{"compound": "Ag1 Br2", "space_group": "I4̄, tetragonal", "method": "HSEsol", "unit cell volume [Å³]": 387.7, "number of formula units Z": 4, "volume per atom [Å³]": 32.31}
{"compound": "Sb4 Sc5 Se1", "space_group": "I4/m, tetragonal", "method": "PBEsol", "cell volume (20 atoms) [Å³]": 470.9, "volume per atom [Å³]": 23.55}
{"compound": "Al4 Cu1 Ir2 Ni1", "space_group": "Cmmm, orthorhombic", "method": "HSE06", "unit cell volume (16 atoms) [Å³]": 206.7}
{"compound": "LuIrAl", "space_group": "P-62m", "method": "LDA", "unit cell volume (Z = 3) [Å³]": 157.2}
{"compound": "Co1 Ir1 Ti2", "space_group": "R3̄m, rhombohedral", "method": "HSE12s", "cell volume (hexagonal axes, Z = 3) [Å³]": 172.4, "volume per atom [Å³]": 14.37}
{"compound": "Na2 S6 Te1 V3", "space_group": "P6̄2m, hexagonal", "method": "r2SCAN", "cell volume V (12 atoms) [Å³]": 226.2, "volume per atom [Å³]": 18.85}
{"compound": "In3TaSe4", "space_group": "I-43m", "method": "r2SCAN+rVV10", "unit cell volume [Å³]": 471.2, "number of formula units Z": 2}
{"compound": "ordered Hg₀.₂Zn₀.₈S₀.₂Se₀.₈", "space_group": "I4̄m2, tetragonal", "method": "GAM", "volume of the conventional unit cell (20 atoms) [Å³]": 507.6}
{"compound": "Bi1 In2 O8 W1", "space_group": "Cmmm, orthorhombic", "method": "MS1", "unit-cell volume [Å³]": 317.8, "number of formula units Z": 2}
{"compound": "O3 Pb1 Zr1", "space_group": "Pnma, orthorhombic", "method": "PBEsol", "cell volume [Å³]": 278.2, "number of atoms in the cell": 20, "volume per atom [Å³]": 13.91}
{"compound": "Hg1 S1", "space_group": "P3₂21, trigonal", "method": "PBE", "volume of the conventional unit cell [Å³]": 169.5, "number of atoms in the cell": 6}
{"compound": "Rb2 Sn1 Sr1 Te4", "space_group": "I4̄2m, tetragonal", "method": "HSE06", "conventional cell volume (Z = 2) [Å³]": 643.0}
{"compound": "AgInTeSe", "space_group": "P1", "method": "LDA", "volume of the unit cell [Å³]": 282.1, "number of atoms in the cell": 12}
{"compound": "Mn2Fe3O8", "space_group": "Cmce", "method": "PBE+U", "unit-cell volume [Å³]": 604.8, "number of atoms in the cell": 52}
{"compound": "TiO2(CO2)", "space_group": "C2", "method": "r2SCAN+rVV10", "cell volume [Å³]": 2014, "number of atoms in the cell": 156}
{"compound": "Ba1 Mn1 O7 P2", "space_group": "P1̄, triclinic", "method": "r2SCAN", "cell volume V [Å³]": 291.3, "number of atoms in the cell": 22}